Computed values

Calculations on LaPtGe3 (I4mm) with HSE06 yield an electronic DOS in a window of about ±0.2 eV centered on the Fermi energy of 0.201 states/eV per atom.
Calculations on Sc3RhIn2 (P4/mmm) with PBEsol yield an electronic DOS in a window of about ±0.2 eV centered on the Fermi energy of 0.649 states/eV per atom.
With r2SCAN, we obtain for Ti6O (P-31m) an electronic DOS in a window of about ±0.2 eV centered on the Fermi energy of 0.688 states/eV per atom.
Calculations on the (100) FeCuAl surface (P4/nmm) (4.4 Å slab) with r2SCAN yield an electronic DOS in a window of about ±0.2 eV centered on the Fermi energy of 0.523 states/eV per atom, an electron spin polarization in an energy window around EF of -26.32 % and a largest atomic spin magnetic moment of 3.042 μ_B.
With LDA, we obtain for a 2D sheet of PbSnSe2 (bilayer, parallel stacking, Pb over Sn) an electronic DOS in a window of about ±0.2 eV centered on the Fermi energy of 0.296 states/eV per atom.
Calculations on SrPt3Al2 (P6/mmm) (constrained to the LaPt3Al2 lattice) with PBEsol yield an electronic DOS in a window of about ±0.2 eV centered on the Fermi energy of 0.279 states/eV per atom, a polarization-averaged intraband plasma energy of 5.467 eV, a free-carrier plasma energy in the ab plane of 3.235 eV, a ħω_p,c of 8.291 eV, a ρ0λ averaged over transport directions of 15.33 10⁻¹⁶ Ω m² and a ρ0λ within the basal plane of 33.39 10⁻¹⁶ Ω m².
With r²SCAN+rVV10, we obtain for Ti2Pd3 (C2/m) an electronic DOS in a window of about ±0.2 eV centered on the Fermi energy of 0.950 states/eV per atom.
Calculations on Cu3Au-type Ni3In with OFR2 yield an electronic DOS in a window of about ±0.2 eV centered on the Fermi energy of 0.852 states/eV per atom, a Fermi-surface average of vF of 2.602 10⁵ m/s, an electron spin polarization in an energy window around EF of -58.78 % and a largest atomic spin magnetic moment of 0.279 μ_B.
Calculations on the (001) surface of Mn2Pd3 (I4/mmm) (15.5 Å film) with r2SCAN (remark: not the ground state) yield an electronic DOS in a window of about ±0.2 eV centered on the Fermi energy of 0.382 states/eV per atom, an electron spin polarization in an energy window around EF of -30.08 % and a largest atomic spin magnetic moment of 4.240 μ_B.
With BEEF-vdW, we obtain for Sc2TiPtN (P4/mmm) an electronic DOS in a window of about ±0.2 eV centered on the Fermi energy of 0.885 states/eV per atom.
With r2SCAN, we obtain for Zr4VO3N2 (R-3m) an electronic DOS in a window of about ±0.2 eV centered on the Fermi energy of 0.303 states/eV per atom and a largest atomic spin magnetic moment of 2.239 μ_B.
With r2SCAN, we obtain for ordered Hf0.25Ti0.75Si (Pmmm) an electronic DOS in a window of about ±0.2 eV centered on the Fermi energy of 0.527 states/eV per atom.